[r2SCAN] LaY2 (P-3m1): E_coh = 4.02 eV/atom, density = 5.02 g/cm3
[r2SCAN+rVV10] AuNpI5 (C2/c): E_coh = 3.03 eV/atom, density = 6.11 g/cm3, formation energy with SOC = -0.729 eV/atom
[r2SCAN+rVV10] Ba4RhS (C2/m): E_coh = 3.85 eV/atom, density = 4.23 g/cm3
[r2SCAN] Ir6NiRu (P4/mmm): E_coh = 6.71 eV/atom, density = 19.82 g/cm3